molybdenum(VI) dichloride dioxide (Pmc2$_1$, orthorhombic)
functional: SCAN+rVV10
cell volume V: 236.2 Å³
number of atoms in the cell: 10

SiSn (Pm$\bar{3}$m, cubic)
functional: GFN1-xTB (tight binding)
conventional cell volume: 34.40 Å³
number of atoms in the cell: 2
volume per atom: 17.20 Å³

TiHfN$_2$ (P$\bar{6}$m2, hexagonal)
functional: GGA-PBEsol
volume of the conventional unit cell (4 atoms): 41.52 Å³

Zr4NiGa (P4/mcc)
functional: r²SCAN
cell volume: 233.1 Å³
number of atoms in the cell: 12

monoclinic zirconium dioxide (P2$_1$/c, monoclinic)
functional: GGA-PBEsol
volume of the unit cell (Z = 4): 139.8 Å³

Ta$_3$ZrMg$_5$ (C2/c, monoclinic)
functional: r²SCAN
unit cell volume (Z = 4): 739.3 Å³

CoZr$_2$Sb$_2$ (Pn$\bar{3}$m, cubic)
functional: r²SCAN
volume of the unit cell (10 atoms): 216.9 Å³

barium diselenide (I4/mmm, tetragonal)
functional: GGA-PBEsol
remark: doubtful: it relaxed to a cell whose proportions differ from the given one's by over 8%
unit cell volume (Z = 2): 191.8 Å³

sodium dysprosium tungstate (P2/c, monoclinic)
functional: HSE
unit cell volume (24 atoms): 300.5 Å³

VAsO$_4$F (P2/c, monoclinic)
functional: r2SCAN+U+rVV10
cell volume V: 270.2 Å³
number of formula units Z: 4
volume per atom: 9.650 Å³

Sc$_2$AsSb (R$\bar{3}$m, rhombohedral)
functional: r²SCAN
unit-cell volume (hexagonal axes): 275.4 Å³
number of atoms in the cell: 12

AlCu$_2$LaMg (I$\bar{4}$m2, tetragonal)
functional: r²SCAN
unit cell volume (10 atoms): 197.8 Å³

InCuCoZr (F$\bar{4}$3m, cubic)
functional: r²SCAN
unit-cell volume (16 atoms): 257.8 Å³
volume per atom: 16.11 Å³

Au$_2$NbTaLa (I$\bar{4}$m2, tetragonal)
functional: GGA-PBEsol
cell volume (10 atoms): 212.4 Å³

Cu$_2$AlBa (R3m, rhombohedral)
functional: WC
unit cell volume (hexagonal axes, 12 atoms): 268.7 Å³

Sn$_2$HfS$_4$Se$_2$ (Cm, monoclinic)
functional: rVV10
unit cell volume: 445.9 Å³
number of formula units Z: 2
volume per atom: 24.77 Å³

FeB-type hafnium monosilicide
functional: MACE-MPA-0 (machine-learned potential)
cell volume V: 136.2 Å³
number of formula units Z: 4

Cu3Ag6Pd3Sn4 (Cm)
functional: SevenNet-0 (machine-learned potential)
volume of the unit cell: 554.1 Å³
number of formula units Z: 2

wurtz-stannite copper zinc silicon sulfide
functional: HSEsol
conventional cell volume (Z = 2): 283.2 Å³
volume per atom: 17.70 Å³

Ge$_2$Si (C2, monoclinic)
functional: HSE
volume of the unit cell: 474.9 Å³
number of formula units Z: 8

PdThTb (P4$_2$/mcm, tetragonal)
functional: r²SCAN
cell volume: 309.1 Å³
number of atoms in the cell: 12
volume per atom: 25.76 Å³

In$_4$Ag (R$\bar{3}$m, rhombohedral)
functional: MACE-MPA-0 (machine-learned potential)
conventional cell volume (hexagonal axes): 375.2 Å³
number of formula units Z: 3
volume per atom: 25.01 Å³

Ir7In (Fm-3m)
functional: r²SCAN
cell volume (Z = 4): 471.6 Å³
volume per atom: 14.74 Å³

NiPtZn3Sn2 (P63/mmc)
functional: r²SCAN
cell volume: 238.6 Å³
number of formula units Z: 2